Calculated properties

Formula & Space group & Functional & E$_{hull}$ [meV/atom] & Mass density [g cm⁻³] & Formation energy E$_{f}$ calculated with spin–orbit coupling (SOC) [eV per atom] \\
\hline
BiMoF6 & R-3 & r²SCAN+U & 56 & 5.36 & -2.578 \\